AM05 gives K2PtS2 (Cmc21) a unit cell volume of 497.5 Å³ and a number of formula units Z of 4.

GFN1-xTB (tight binding) predicts that the tin silicide SnSi (F-43m) has a unit cell volume of 219.8 Å³ and a number of formula units Z of 4.